DFT results

With r2SCAN+U, we obtain for CuCoGaO₄ (copper cobalt gallium oxide) (space group No. 74) a mean Bader atomic volume of copper of 7.7 Å³, a mean Bader atomic volume of cobalt of 10.9 Å³, a mean Bader atomic volume of gallium of 6.8 Å³ and a mean Bader atomic volume of oxygen of 11.6 Å³.

Calculations on Cd₄ZnS₅ (cadmium zinc sulfide) (space group No. 160) with r2SCAN yield a √⟨u²⟩ per Cartesian component for Cd at 0 K of 0.047 angstrom, a √⟨u²⟩ per Cartesian component for Zn at 0 K of 0.051 angstrom and a √⟨u²⟩ per Cartesian component for S at 0 K of 0.053 angstrom.

With r2SCAN, we obtain for Ge3 N2 Sr7 (space group No. 65) an interband ε_2 averaged over 800–2500 nm of 6.0.

With HSE06, we obtain for intermetallic MnAlPb (space group No. 107) (remark: doubtful: it relaxed to a cell whose proportions differ from the given one's by over 8%) a softest optical mode frequency at q = 0 (negative if unstable) of 48.44 cm-1.

With r2SCAN, we obtain for intermetallic Ba₂Rh₂Zn₃ (space group No. 12) an imaginary part of the interband dielectric function at 0.5 eV of 67, an imaginary part of the interband dielectric function at 0.75 eV of 43, an imaginary part of the interband dielectric function at 1 eV of 37, an imaginary part of the interband dielectric function at 1.25 eV of 23, an imaginary part of the interband dielectric function at 1.5 eV of 17 and an imaginary part of the interband dielectric function at 2 eV of 15.

Calculations on Ag1 Se2 Te1 (space group No. 123) with r2SCAN+rVV10 yield an ω_p of 6.50 eV, an RMS Fermi velocity of 8.39 ×10⁵ m/s, a ρλ of 12.1 ×10⁻¹⁶ Ω m², a smallest intraband plasma frequency of 5.90 eV, a plasma frequency along the direction where it is highest of 6.77 eV and a ρ_0λ along the best axis of 11.0 ×10⁻¹⁶ Ω m².

Calculations on VNi₂Si (vanadium nickel silicide) (space group No. 11) (at 20 GPa) with PBEsol yield a near-Fermi-level density of states (DOS, window half-width ≈ 0.2 eV) of 0.646 states/eV per atom.

Calculations on silver bismuth sulfide (AgBiS₂) (space group No. 15) with r2SCAN shifted to the HSE06 gap+SOC yield a calculated absorption threshold measured from the band-gap energy of 0.15 eV, a lowest photon energy with direct absorption coefficient α_dir ≥ 10 μm⁻¹ of 1.97 eV, an α_dir(589 nm) of 19 per μm and a theoretical maximum power conversion efficiency of a 0.5 μm thick solar cell from direct absorption of 26.9 %.

Calculations on C10H8ClMnN3O2 (space group P-1) with r2SCAN+rVV10 yield an asymptotic Curie temperature of -4.4 K.

With r2SCAN+rVV10, we obtain for Al2 As1 Sb1 (space group No. 122) a net magnetization of 0.00 μB/atom.

Calculations on Al1 Sb1 Se1 Zn1 (space group No. 160) (temperature: 300, mass of: Se, mass: 127.6) with Boltzmann equation in r2SCAN+rVV10, with Se's mass set to 127.6 yield an orientation-averaged phonon thermal conductivity at room temperature from the Boltzmann transport equation using r²SCAN and a modified mass for one element of 8.53 W/mK, a lattice thermal conductivity along the most conductive direction at room temperature (BTE, r2SCAN, atomic mass of one element changed) of 9.65 W/mK, a smallest principal component of the lattice thermal conductivity tensor at room temperature from the Boltzmann transport equation with r²SCAN and a modified mass for one element of 7.96 W/mK, a ratio of maximum to minimum directional lattice thermal conductivity at room temperature from the Boltzmann transport equation with r2SCAN and an altered atomic mass for one element of 1.21, a mean phonon thermal conductivity of the isotopically pure crystal at room temperature from the Boltzmann transport equation in r2SCAN, with the mass of one element altered of 8.68 W/mK and an average phonon linewidth-to-frequency ratio at room temperature from the r2SCAN Boltzmann transport equation with the mass of one element modified of 1.47 %.

Calculations on Na1 P2 S6 Sb1 (space group No. 4) with r2SCAN (remark: signs depend on the cell's orientation) yield a clamped-ion electro-optic coefficient r22 of -5.25 pm/V, a clamped-ion electro-optic coefficient r12 of -0.94 pm/V, a clamped-ion electro-optic coefficient r61 of -0.90 pm/V, a clamped-ion electro-optic coefficient r52 of 0.59 pm/V, a clamped-ion electro-optic coefficient r41 of 0.57 pm/V and a clamped-ion electro-optic coefficient r43 of -0.24 pm/V.

With HSE06, we obtain for Cs2 La2 Nb1 O14 Ta3 (space group No. 8) a calculated band gap E_g of 3.50 eV.

Calculations on Bi3ScO6 (space group R-3) with r2SCAN+rVV10 yield a net magnetization of 0.00 μB/atom.

Calculations on intermetallic Sc₃HfNi₈ (space group No. 160) with r2SCAN yield a R(450 nm) of 56 %, a R(550 nm) of 63 %, a R(633 nm) of 73 % and a R(650 nm) of 75 %.

Calculations on Bi6 Cu3 I1 S10 (space group No. 62) with revPBE yield an enthalpy of formation of -0.27 eV/atom.

Calculations on Sc4BBi2 (space group I4/mmm) with r2SCAN yield an ω_p of 2.20 eV, an RMS Fermi velocity of 2.45 ×10⁵ m/s, a ρλ of 27.3 ×10⁻¹⁶ Ω m², a smallest intraband plasma frequency of 1.97 eV, a plasma frequency along the direction where it is highest of 2.30 eV and a ρ_0λ along the best axis of 26.2 ×10⁻¹⁶ Ω m².

With r2SCAN+rVV10, we obtain for Cs₂KTl₃Cl₆ (cesium potassium thallium chloride) (space group No. 12) a per-atom electron population of the occupied Tl(6p) states of 0.8, a per-atom electron population of the occupied Cl(3p) states of 5.6 and a Cl 3p-band center vs. VBM (occupied states) of -1.50 eV.

With r2SCAN, we obtain for zinc titanium nitride (ZnTiN₂) (space group No. 156) a band-gap shift per unit pressure of -1.5 meV/GPa, a calculated volume deformation potential of the band gap a_V of 0.32 eV, a calculated a_V (lowest direct gap) of -1.22 eV and a bulk modulus (K) of 215 GPa.

Calculations on Ag2 Ba1 Se3 Sn1 Te1 (space group No. 1) with r2SCAN and r2SCAN+rVV10 yield a maximum polar LO phonon wavenumber of 245 cm-1.

With PBEsol, we obtain for Na1 Sb1 Te2 (space group No. 99) a softest optical mode frequency at q = 0 (negative if unstable) of -57.88 cm-1.

With r2SCAN, we obtain for intermetallic Pt₂ZnGa₂ (space group No. 164) a density of states at the Fermi level with spin-orbit coupling of 0.28 per eV per atom.

Calculations on P substituting for Ge in Ge1 Si7 (space group No. 215) (in the growth that favours it most) with r2SCAN with HSE06 band edges yield a formation energy (E_F = E_g/2) of 0.17 eV.

Calculations on intermetallic TaNb₁₂Au₃ (space group No. 47) with r2SCAN yield a resistivity × MFP, worst axis of 22.0 ×10⁻¹⁶ Ω m².

With r2SCAN shifted to the HSE06 gap, we obtain for F1 O7 Ta3 (space group No. 65) a n(0) of 2.17, a high-frequency relative permittivity of 4.71, a refractive index at 589 nm of 2.24, a zero-frequency electronic birefringence Δn(0) of 0.162, a double refraction for 589 nm light of 0.175 and an Abbe value of 23.

With r2SCAN+rVV10, we obtain for BaSrS2 (space group P4/nmm) (at 300 K) a median MFP of heat-carrying phonons of 44 nm, a median heat-carrier speed of 2.2 km/s and a median phonon scattering time for heat-carrying modes of 20 ps.

Calculations on intermetallic V₆MnCo (space group No. 65) (+1.5% biaxial strain in the (010) plane, other dimensions held) with r2SCAN yield an average nearest-neighbour interatomic distance of 2.527 angstrom, a min. Co–1NN distance of 2.546 angstrom and a maximum distance from Co to its first-shell neighbors of 2.561 angstrom.

With r2SCAN, we obtain for Y₂Ni₄IrGe₃ (yttrium nickel iridium germanide) (space group No. 115) an avg. Bader charge (Y) of 1.77 e, an avg. Bader charge (Ni) of -0.40 e, an avg. Bader charge (Ir) of -0.96 e and an avg. Bader charge (Ge) of -0.33 e.

Calculations on Cl6 Na1 O2 Re2 (space group No. 71) with r2SCAN+rVV10 yield an ω_p of 3.44 eV, an RMS Fermi velocity of 6.67 ×10⁵ m/s, a ρλ of 28.3 ×10⁻¹⁶ Ω m², a smallest intraband plasma frequency of 0.10 eV, a plasma frequency along the direction where it is highest of 5.95 eV and a ρ_0λ along the best axis of 9.45 ×10⁻¹⁶ Ω m².

Calculations on amorphous Ti85La10Zr5 oxide with r2SCAN+rVV10 (remark: a learned potential made the glass) yield a site-averaged La Born charge of 4.57 e, a site-averaged O Born charge of -2.65 e, a site-averaged Ti Born charge of 5.21 e and a site-averaged Zr Born charge of 5.66 e.

With r2SCAN, we obtain for O25 P1 Ta9 (space group No. 82) a n_o of 2.123 and a refractive index for polarisation parallel to the c-axis of 2.091.

With r2SCAN, we obtain for CaHf₇O₁₅ (calcium hafnium oxide) (space group No. 2) a minimum Hf–O interatomic distance of 2.00 angstrom and a minimum Ca–O interatomic distance of 2.28 angstrom.